Computed values

| formula | space group | method | remark | result |
|---|---|---|---|---|
| CoIr | R3̄m, #166 | LDA | not the ground state | cell volume V (hexagonal axes) 72.39 Å³; number of formula units Z 3; volume per atom 12.07 Å³ |
| B₂AsSb | P4̄m2, #115 | WC | - | cell volume V (4 atoms) 64.24 Å³; volume per atom 16.06 Å³ |
| Cu₂YMg | P6₃/mmc, #194 | SG4 | - | cell volume V 145.4 Å³; number of atoms in the cell 8 |
| Ti3MoAl2 | P4/mmm | r2SCAN | - | cell volume V (Z = 1) 96.40 Å³; volume per atom 16.07 Å³ |